First-principles data

| Compound | Space group | System | Method | Result | lab value |
|---|---|---|---|---|---|
| zinc-blende CdSe | F-43m | -0.8% biaxial strain in the (001) plane | PBEsol on HSE06 bands+SOC | orientation-averaged electron mobility at room temperature 766.2 cm²/Vs; average in-plane electron mobility at room temperature (strain plane) 767.8 cm²/Vs; mobility of electrons along the normal to the strained plane at room temperature 762.9 cm²/Vs; p-type carrier mobility at room temperature (orientational average) 53.20 cm²/Vs; average hole mobility in the strained plane at room temperature 56.23 cm²/Vs; hole mobility μh normal to the plane of strain at room temperature 47.14 cm²/Vs | unstrained CdSe (zincblende, F-43m): hole mobility 10 cm²/(V s) (intrinsic); unstrained CdSe (β, F-43m): electron mobility 500 cm²/(V s) (single crystal, 300 K, largest measured, nearly pure) |
| Al1 Ga2 N3 | #164 | - | PBEsol on HSE06 bands+SOC | orientation-averaged electron mobility at room temperature 616.3 cm²/Vs; mobility of electrons within the basal plane at room temperature 602.9 cm²/Vs; electron mobility parallel to c at room temperature 643.1 cm²/Vs; p-type carrier mobility at room temperature (orientational average) 55.73 cm²/Vs; μh (⊥ c, 300 K) 52.00 cm²/Vs; mobility of holes in the c direction at room temperature 63.20 cm²/Vs | - |
| α-Zr2N2S | - | - | PBEsol on HSE06 bands+SOC | orientation-averaged electron mobility at room temperature 206.2 cm²/Vs; mobility of electrons within the basal plane at room temperature 245.8 cm²/Vs; electron mobility parallel to c at room temperature 126.9 cm²/Vs; average in-plane electron mobility at room temperature (strain plane) 245.8 cm²/Vs; mobility of electrons along the normal to the strained plane at room temperature 126.9 cm²/Vs; p-type carrier mobility at room temperature (orientational average) 207.9 cm²/Vs | - |
| ordered In0.5Al0.5N | #156 | biaxially strained by -1.6% in the (0001) plane | PBEsol on HSE06 bands+SOC | orientation-averaged electron mobility at room temperature 850.1 cm²/Vs; average in-plane electron mobility at room temperature (strain plane) 769.1 cm²/Vs; mobility of electrons along the normal to the strained plane at room temperature 1012 cm²/Vs; p-type carrier mobility at room temperature (orientational average) 32.84 cm²/Vs; average hole mobility in the strained plane at room temperature 42.34 cm²/Vs; hole mobility μh normal to the plane of strain at room temperature 13.83 cm²/Vs | - |